DFT results

Cs2AgCrS4 (space group Fddd)
functional: r2SCAN+rVV10
saturation magnetization: 0.050 T
degree of spin polarisation at the Fermi energy: 100 %

AcAl2AmO6 (space group P4_2/ncm, No. 138)
functional: r²SCAN
saturation magnetization: 0.63 T

Co2Ni5Pt2 (space group C2/m, No. 12)
functional: r²SCAN
saturation magnetization: 0.94 T
degree of spin polarisation at the Fermi energy: -71 %

La5Cu2Bi (space group I4/mcm, No. 140)
functional: r²SCAN
saturation magnetization: 0.022 T
degree of spin polarisation at the Fermi energy: 11 %

Mn2P5O16 (space group P2/c, No. 13)
functional: r2SCAN+U
saturation magnetization: 0.27 T

BaEuI2F2 (space group P4mm, No. 99)
functional: r2SCAN+rVV10
saturation magnetization: 0.51 T

Ca3LaAg2 (space group Pmc2_1, No. 26)
functional: r²SCAN
saturation magnetization: 0.012 T
degree of spin polarisation at the Fermi energy: -4 %

Sr10Fe10O27 (space group Pmm2, No. 25)
functional: r2SCAN+U
saturation magnetization: 0.13 T
degree of spin polarisation at the Fermi energy: 38 %